Compound; Space group; Method; Remark; Result
TiCuPtAl; P4mm; SevenNet-l3i5 (machine-learned potential); -; "unit cell volume 58.94 Å³; number of formula units Z 1"
BaSrMgAs2; Cmc21; r2SCAN+rVV10; -; unit-cell volume (Z = 4) 602.8 Å³
CoRhNi4Al8; P2/m; r²SCAN; -; "unit cell volume 183.8 Å³; number of formula units Z 1; volume per atom 13.13 Å³"
TaWN; P3m1; r²SCAN; -; unit cell volume (Z = 1) 38.31 Å³
ZnSiSbAs; I212121; GGA-PBEsol; -; cell volume V (Z = 4) 387.0 Å³
Ca2Cu4SnAs3; P-4m2; r²SCAN; -; volume of the unit cell (Z = 1) 183.7 Å³
Co2OS; P-6m2; PET-OMat-S (machine-learned potential); -; "unit cell volume 50.43 Å³; number of formula units Z 1"
Hf2CoNi; Amm2; r²SCAN; -; volume of the conventional unit cell (Z = 2) 125.2 Å³
Y2Se3; Ia-3; MACE-MPA-0 (machine-learned potential); -; "unit-cell volume 2361 Å³; number of atoms in the cell 80; volume per atom 29.52 Å³"
ZrPdGa2; Cmcm; r²SCAN; -; volume of the unit cell (Z = 4) 267.7 Å³
Zn4Bi2S; P4/mmm; GGA-PBE; -; "volume of the unit cell 179.4 Å³; number of atoms in the cell 7"
Sn3S; R-3c; r²SCAN; -; cell volume (hexagonal axes, Z = 6) 626.5 Å³
CoPd3GeSi3; Pm; GGA-PBE; -; "unit cell volume 116.7 Å³; number of formula units Z 1"
GaGeBi; R-3m; GGA-PBEsol; -; "conventional cell volume (hexagonal axes) 516.8 Å³; number of atoms in the cell 18; volume per atom 28.71 Å³"
Cu2Ga2Se3Te; C2; DFT-LDA; -; "volume of the conventional unit cell 357.8 Å³; number of atoms in the cell 16"
ZrNbN2; Pmma; r²SCAN; -; unit cell volume (8 atoms) 90.64 Å³
Hf2Li; I4/mmm; GGA-PBEsol; -; "cell volume V 122.0 Å³; number of atoms in the cell 6"
HfCoZn; Cmcm; MACE-MPA-0 (machine-learned potential); -; unit cell volume (12 atoms) 181.2 Å³
Li2BaGeS4; I-42m; r²SCAN; -; "unit cell volume 361.8 Å³; number of atoms in the cell 16"
Na2TlPSe4; I-42m; r2SCAN-L; -; volume of the conventional unit cell (16 atoms) 454.1 Å³
WSSe; P-6m2; GFN1-xTB (tight binding); doubtful: it relaxed to a cell whose proportions differ from the given one's by over 8%; "volume of the conventional unit cell 106.6 Å³; number of atoms in the cell 6"
Ni4GeSi3; R3; revPBE; -; volume of the unit cell (hexagonal axes, 24 atoms) 292.1 Å³
RhCo3Pt2; P-3m1; r²SCAN; -; "unit cell volume 78.99 Å³; number of formula units Z 1"
NaHf2N3; I4/mmm; HSE; -; "unit cell volume 178.9 Å³; number of formula units Z 2"